Simulation summary

When C14H10N2 in P21/c, no. 14 (at 2 GPa) is calculated with r2SCAN+D3(BJ), the maximum distance from C to its first-shell neighbors is 1.433 Å and the relative change in volume ΔV/V_0 is -9.627 %.